formula; space group; method; remark; result
Hf₆MoIn₅; Cmmm; r2SCAN meta-GGA; -; "electron occupation of the 5d subshell per hafnium atom 3.1; band center ε_5d − E_F of occupied Hf states -1.84 eV; electron occupation of the 4d subshell per molybdenum atom 5.3; band center ε_4d − E_F of occupied Mo states -1.68 eV; electron occupation of the 5s subshell per indium atom 1.0; band center ε_5s − E_F of occupied In states -6.37 eV"
Sc₄Cu₂GaAl; R3̄m; r2SCAN meta-GGA; -; "EFG V_zz (Cu) 0.54 ×10²¹ V/m²; quadrupole asymmetry parameter for copper 0.00; magnitude of e²qQ/h at the Cu site 2.89 MHz; maximum copper nuclear quadrupole resonance (NQR) frequency 1.45 MHz; EFG V_zz (Ga) 0.82 ×10²¹ V/m²; quadrupole asymmetry parameter for gallium 0.00"
Fe₉(PO₄)₈; P1̄; r2SCAN+U; -; magnetic moment per atom 0.1 μ_B/atom
Cs₂Na₂ZrTe₄; C222; r2SCAN+rVV10; -; "electron density-of-states effective mass 2.6 m_0; CB effective density of states at 300 K 1e+20 cm^-3; energy difference between the first and second conduction bands 0.01 eV; effective mass of holes 1.0 m_0; m_h* (DOS) 0.97 m_0; effective DOS N_v (T = 300 K) 2.4e+19 cm^-3"
HfNb₂Mo; Immm; r2SCAN meta-GGA; -; "mean Bader charge on hafnium atoms 0.96 e; mean Bader charge on niobium atoms 0.04 e; mean Bader charge on molybdenum atoms -1.05 e"
NiAl (110) on a WS₂ (0001) substrate; -; r2SCAN+rVV10; -; "d_min (film–substrate) 2.27 angstrom; interface dipole barrier 0.18 eV"
Sc₂Ir₃In; P3̄m1; r2SCAN meta-GGA; -; "wavelength of the reflectance dip 410 nm; reflectivity at the bottom of the spectral dip 35 %"
Y₄N₂Te₂Se; C2/m; r2SCAN meta-GGA; -; ε(0) 26
PrYbS₃; Cmcm; HSE06 hybrid DFT; 4f moments left out; max. abs. magnetic moment per Yb atom (within atomic spheres) 0.97 μB
Sc₅P₄Se (310); I4/m; r2SCAN meta-GGA; -; electron work function 3.8 eV
amorphous Te₀.₆₆Ge₀.₂₃Se₀.₁₁; -; r2SCAN+rVV10; a learned potential made the glass; "mass density 5.256 g/cm^3; Young's modulus of elasticity 19.062 GPa; mean coordination number (MCN) 2.523; average bond distance 2.644 angstrom; formation energy per atom 0.030 eV per atom"
Pb₂PoTe; Fd3̄m; r2SCAN+rVV10; -; mean atomic volume 35 A^3/atom